We ran r2SCAN on SrCo3As2 (P-1, triclinic) and found that its conventional cell volume (24 atoms) is 412.6 Å³.
We ran r2SCAN on CuMnS2 (Pna2_1, orthorhombic) and found that its conventional cell volume (Z = 4) is 303.8 Å³.
When HfTi3N4 (Pmm2, orthorhombic) is calculated with MACE-MPA-0 (machine-learned potential), the conventional cell volume is 80.49 Å³ and the number of atoms in the cell is 8.
When La16MoPd15Sb32 (I-42m, tetragonal) is calculated with r2SCAN+rVV10, the conventional cell volume (Z = 2) is 3279 Å³.
We ran LDA on Cd5ZnS5Se (P3m1, trigonal) and found that its conventional cell volume (12 atoms) is 283.9 Å³.
When Rh3Pd2 (R-3m, rhombohedral) is calculated with r2SCAN, the conventional cell volume (hexagonal axes) is 213.5 Å³ and the number of atoms in the cell is 15.
We ran PBEsol on Li2MnTeO6 (R-3, rhombohedral) and found that its conventional cell volume (hexagonal axes, 60 atoms) is 622.2 Å³ and its volume per atom is 10.37 Å³.
We ran PBEsol on SiGe (P3m1, trigonal) and found that its conventional cell volume is 212.4 Å³, its number of atoms in the cell is 10 and its volume per atom is 21.24 Å³.
We ran PET-OMat-S (machine-learned potential) on SrSnSe2 (R-3m) and found that its conventional cell volume (hexagonal axes, 12 atoms) is 360.4 Å³ and its volume per atom is 30.03 Å³.
When LaZrAgN (Cmcm) is calculated with PBEsol, the conventional cell volume (16 atoms) is 302.7 Å³.
When cubic Ag2O is calculated with MACE-MPA-0 (machine-learned potential), the conventional cell volume (Z = 2) is 112.9 Å³.
When Ga2Al5Sb7 (R3m, rhombohedral) is calculated with PBEsol, the conventional cell volume (hexagonal axes) is 1218 Å³ and the number of atoms in the cell is 42.
We ran r2SCAN on MgCu (Pm-3m, cubic) and found that its conventional cell volume is 30.46 Å³, its number of formula units Z is 1 and its volume per atom is 15.23 Å³.
When La3V4Fe3 (P4/nmm) is calculated with r2SCAN, the conventional cell volume (40 atoms) is 845.2 Å³.
We ran PBE+D3+SOC on silver subfluoride (Ag2F) and found that its conventional cell volume (3 atoms) is 44.51 Å³.
When KBaHfNbO6 (F-43m, cubic) is calculated with MACE-MPA-0 (machine-learned potential), the conventional cell volume is 565.7 Å³ and the number of formula units Z is 4.